Calculated properties

| Formula | Space group | System | Theory | Remark | Absolute Seebeck coefficient S(T = 300 K) at doping level N = 1e+18 cm⁻³ [μV K⁻¹] | Absolute Seebeck coefficient S(T = 300 K) at doping level N = 1e+19 cm⁻³ [μV K⁻¹] | Absolute Seebeck coefficient S(T = 300 K) at doping level N = 1e+20 cm⁻³ [μV K⁻¹] | Absolute Seebeck coefficient S(T = 300 K) at doping level N = 1e+21 cm⁻³ [μV K⁻¹] |
|---|---|---|---|---|---|---|---|---|
| monoclinic YAl3N4 (yttrium aluminum nitride) | Cm | valence-band holes | HSE06 + spin-orbit coupling | - | 686 | 488 | 290 | 99 |
| orthorhombic PrRhC2 (praseodymium rhodium carbide) | Amm2 | valence-band holes | r2SCAN + spin-orbit coupling | The undoped crystal's own electrons and holes change the coefficient by 10 μV/K or more up to 10²¹ per cm³ at 300 K, up to 10²¹ at 600 K and up to 10²¹ at 900 K, and the second set's often at heavier doping and lower temperature too. Those values, of which some even have their sign reversed, hang on the overlap, and on giving electrons and holes the same relaxation time. r2SCAN can close a real gap | -7 | -7 | -7 | -6 |
| tetragonal SrCu2O4 (strontium copper oxide) | I41/a | electron transport | r2SCAN + spin-orbit coupling | The undoped crystal's own electrons and holes change the coefficient by 10 μV/K or more up to 10¹⁸ per cm³ at 600 K and up to 10¹⁹ at 900 K, and the second set's often at heavier doping and lower temperature too. Those values hang on the gap, and on giving electrons and holes the same relaxation time. r2SCAN usually makes a gap too narrow. HSE06 gives these bands a gap of 2.30 eV; The electrons are so heavy that they may hop rather than move in bands, which the calculation assumes | -710 | -512 | -314 | -126 |
| monoclinic niobium diantimonide (NbSb2) | C2/m | electron transport | HSE06 + spin-orbit coupling | - | -13 | -16 | -44 | -25 |